Computed values

Q: What does r2SCAN give for monoclinic Ag<sub>3</sub>Al<sub>4</sub> [C2/m] (remark: metallic, and in good metals electrons carry most of the heat)?
A: The K/G is 2.89, the v<sub>l</sub> is 4.83 km s⁻¹, the shear sound velocity is 2.35 km s⁻¹, the mean sound velocity v<sub>m</sub> is 2.64 km s⁻¹, the Debye temperature T<sub>D</sub> is 310 K and the κ<sub>L</sub>,min is 0.82 W/m·K.

Q: What does r2SCAN give for cubic CrMnFeGe [F-43m] (remark: metallic, and in good metals electrons carry most of the heat)?
A: The K/G is 2.11, the v<sub>l</sub> is 5.35 km s⁻¹, the shear sound velocity is 2.88 km s⁻¹, the mean sound velocity v<sub>m</sub> is 3.22 km s⁻¹, the Debye temperature T<sub>D</sub> is 411 K and the κ<sub>L</sub>,min is 1.1 W/m·K.

Q: What does r2SCAN+rVV10 give for Sr2ZnAsP [Cmc21]?
A: The K/G is 1.66, the v<sub>l</sub> is 4.55 km s⁻¹, the shear sound velocity is 2.63 km s⁻¹, the mean sound velocity v<sub>m</sub> is 2.92 km s⁻¹, the Debye temperature T<sub>D</sub> is 294 K and the κ<sub>L</sub>,min is 0.62 W/m·K.

Q: What does r2SCAN give for tetragonal BaIr<sub>2</sub>AsP [I4mm] (remark: metallic, and in good metals electrons carry most of the heat)?
A: The K/G is 1.95, the v<sub>l</sub> is 4.12 km s⁻¹, the shear sound velocity is 2.28 km s⁻¹, the mean sound velocity v<sub>m</sub> is 2.54 km s⁻¹, the Debye temperature T<sub>D</sub> is 275 K and the κ<sub>L</sub>,min is 0.64 W/m·K.

Task: estimate the r2SCAN+rVV10 result for orthorhombic gallium(III) sulfide (Ga<sub>2</sub>S<sub>3</sub>) [Cmc2<sub>1</sub>].
Answer: K/G 2.02, v<sub>l</sub> 4.34 km s⁻¹, shear sound velocity 2.37 km s⁻¹, mean sound velocity v<sub>m</sub> 2.64 km s⁻¹, Debye temperature T<sub>D</sub> 290 K and κ<sub>L</sub>,min 0.69 W/m·K

Q: What does r2SCAN give for orthorhombic CaMg<sub>5</sub>Cu<sub>2</sub> [Immm] (remark: metallic, and in good metals electrons carry most of the heat)?
A: The K/G is 2.14, the v<sub>l</sub> is 5.06 km s⁻¹, the shear sound velocity is 2.72 km s⁻¹, the mean sound velocity v<sub>m</sub> is 3.03 km s⁻¹, the Debye temperature T<sub>D</sub> is 324 K and the κ<sub>L</sub>,min is 0.75 W/m·K.

Q: What does r2SCAN give for hexagonal Sc<sub>2</sub>Ni<sub>7</sub> [P6<sub>3</sub>/mmc] (remark: metallic, and in good metals electrons carry most of the heat)?
A: The K/G is 2.24, the v<sub>l</sub> is 6.12 km s⁻¹, the shear sound velocity is 3.24 km s⁻¹, the mean sound velocity v<sub>m</sub> is 3.62 km s⁻¹, the Debye temperature T<sub>D</sub> is 462 K and the κ<sub>L</sub>,min is 1.3 W/m·K.

Task: estimate the r2SCAN+U result for tetragonal Mg<sub>2</sub>ZnMnO<sub>4</sub> [I-42m].
Answer: K/G 3.11, v<sub>l</sub> 6.84 km s⁻¹, shear sound velocity 3.24 km s⁻¹, mean sound velocity v<sub>m</sub> 3.65 km s⁻¹, Debye temperature T<sub>D</sub> 472 K and κ<sub>L</sub>,min 1.4 W/m·K

Q: What does r2SCAN give for CuSO4 [C2/c]?
A: The K/G is 1.47, the v<sub>l</sub> is 4.03 km s⁻¹, the shear sound velocity is 2.41 km s⁻¹, the mean sound velocity v<sub>m</sub> is 2.67 km s⁻¹, the Debye temperature T<sub>D</sub> is 340 K and the κ<sub>L</sub>,min is 0.90 W/m·K.

Q: What does r2SCAN give for tetragonal SrCa<sub>2</sub>LaCu [P4/mmm] (remark: metallic, and in good metals electrons carry most of the heat)?
A: The K/G is 1.72, the v<sub>l</sub> is 3.69 km s⁻¹, the shear sound velocity is 2.11 km s⁻¹, the mean sound velocity v<sub>m</sub> is 2.35 km s⁻¹, the Debye temperature T<sub>D</sub> is 207 K and the κ<sub>L</sub>,min is 0.39 W/m·K.

Task: estimate the r2SCAN result for hexagonal strontium hexagallate (SrGa<sub>12</sub>O<sub>19</sub>) [P6<sub>3</sub>mc].
Answer: K/G 2.27, v<sub>l</sub> 6.98 km s⁻¹, shear sound velocity 3.67 km s⁻¹, mean sound velocity v<sub>m</sub> 4.11 km s⁻¹, Debye temperature T<sub>D</sub> 561 K and κ<sub>L</sub>,min 1.7 W/m·K

Q: What does r2SCAN give for trigonal Ti<sub>4</sub>Sn<sub>2</sub>CP [P-3m1] (remark: metallic, and in good metals electrons carry most of the heat)?
A: The K/G is 1.74, the v<sub>l</sub> is 6.14 km s⁻¹, the shear sound velocity is 3.50 km s⁻¹, the mean sound velocity v<sub>m</sub> is 3.89 km s⁻¹, the Debye temperature T<sub>D</sub> is 457 K and the κ<sub>L</sub>,min is 1.1 W/m·K.

Task: estimate the r2SCAN result for trigonal Ca<sub>2</sub>RhZn<sub>6</sub> [P-3m1] (remark: metallic, and in good metals electrons carry most of the heat).
Answer: K/G 2.78, v<sub>l</sub> 4.20 km s⁻¹, shear sound velocity 2.07 km s⁻¹, mean sound velocity v<sub>m</sub> 2.33 km s⁻¹, Debye temperature T<sub>D</sub> 265 K and κ<sub>L</sub>,min 0.68 W/m·K

Q: What does r2SCAN give for orthorhombic Mg<sub>7</sub>Pt<sub>2</sub>Au<sub>2</sub> [Imm2] (remark: metallic, and in good metals electrons carry most of the heat)?
A: The K/G is 2.56, the v<sub>l</sub> is 3.84 km s⁻¹, the shear sound velocity is 1.95 km s⁻¹, the mean sound velocity v<sub>m</sub> is 2.18 km s⁻¹, the Debye temperature T<sub>D</sub> is 247 K and the κ<sub>L</sub>,min is 0.62 W/m·K.

Task: estimate the r2SCAN result for tetragonal Pd<sub>3</sub>CuIn<sub>2</sub> [P4/mmm] (remark: metallic, and in good metals electrons carry most of the heat).
Answer: K/G 5.75, v<sub>l</sub> 4.10 km s⁻¹, shear sound velocity 1.54 km s⁻¹, mean sound velocity v<sub>m</sub> 1.75 km s⁻¹, Debye temperature T<sub>D</sub> 207 K and κ<sub>L</sub>,min 0.63 W/m·K

Task: estimate the r2SCAN result for orthorhombic Ba<sub>4</sub>Pt<sub>3</sub>Au [Pmm2] (remark: metallic, and in good metals electrons carry most of the heat).
Answer: K/G 2.56, v<sub>l</sub> 2.72 km s⁻¹, shear sound velocity 1.38 km s⁻¹, mean sound velocity v<sub>m</sub> 1.54 km s⁻¹, Debye temperature T<sub>D</sub> 147 K and κ<sub>L</sub>,min 0.31 W/m·K

Task: estimate the r2SCAN result for tetragonal Sr<sub>2</sub>PdPt<sub>3</sub>Ga<sub>4</sub> [P-4m2] (remark: metallic, and in good metals electrons carry most of the heat).
Answer: K/G 5.28, v<sub>l</sub> 3.66 km s⁻¹, shear sound velocity 1.42 km s⁻¹, mean sound velocity v<sub>m</sub> 1.61 km s⁻¹, Debye temperature T<sub>D</sub> 177 K and κ<sub>L</sub>,min 0.49 W/m·K

Task: estimate the r2SCAN result for tetragonal BaSrAg<sub>2</sub>Se<sub>2</sub>F<sub>2</sub> [P4mm].
Answer: K/G 2.16, v<sub>l</sub> 3.81 km s⁻¹, shear sound velocity 2.04 km s⁻¹, mean sound velocity v<sub>m</sub> 2.28 km s⁻¹, Debye temperature T<sub>D</sub> 245 K and κ<sub>L</sub>,min 0.57 W/m·K

Task: estimate the r2SCAN+rVV10 result for AgGe2Te3 [Immm] (remark: metallic, and in good metals electrons carry most of the heat).
Answer: K/G 2.24, v<sub>l</sub> 3.72 km s⁻¹, shear sound velocity 1.97 km s⁻¹, mean sound velocity v<sub>m</sub> 2.20 km s⁻¹, Debye temperature T<sub>D</sub> 224 K and κ<sub>L</sub>,min 0.50 W/m·K

Q: What does r2SCAN give for brownmillerite barium indate?
A: The K/G is 2.45, the v<sub>l</sub> is 5.01 km s⁻¹, the shear sound velocity is 2.58 km s⁻¹, the mean sound velocity v<sub>m</sub> is 2.89 km s⁻¹, the Debye temperature T<sub>D</sub> is 334 K and the κ<sub>L</sub>,min is 0.85 W/m·K.

Q: What does r2SCAN give for BeAs2 [C2/c]?
A: The K/G is 1.31, the v<sub>l</sub> is 5.77 km s⁻¹, the shear sound velocity is 3.55 km s⁻¹, the mean sound velocity v<sub>m</sub> is 3.91 km s⁻¹, the Debye temperature T<sub>D</sub> is 438 K and the κ<sub>L</sub>,min is 1.0 W/m·K.

Q: What does r2SCAN+rVV10 give for KSn2Br5 [I4/mcm]?
A: The K/G is 1.64, the v<sub>l</sub> is 2.58 km s⁻¹, the shear sound velocity is 1.50 km s⁻¹, the mean sound velocity v<sub>m</sub> is 1.66 km s⁻¹, the Debye temperature T<sub>D</sub> is 158 K and the κ<sub>L</sub>,min is 0.32 W/m·K.

Q: What does r2SCAN give for HfPt5Si [P4/mmm] (remark: metallic, and in good metals electrons carry most of the heat)?
A: The K/G is 2.60, the v<sub>l</sub> is 4.54 km s⁻¹, the shear sound velocity is 2.29 km s⁻¹, the mean sound velocity v<sub>m</sub> is 2.57 km s⁻¹, the Debye temperature T<sub>D</sub> is 304 K and the κ<sub>L</sub>,min is 0.81 W/m·K.

Q: What does r2SCAN+U give for Sr2CoO2Cl2 [I4/mmm]?
A: The K/G is 1.66, the v<sub>l</sub> is 5.12 km s⁻¹, the shear sound velocity is 2.96 km s⁻¹, the mean sound velocity v<sub>m</sub> is 3.29 km s⁻¹, the Debye temperature T<sub>D</sub> is 374 K and the κ<sub>L</sub>,min is 0.90 W/m·K.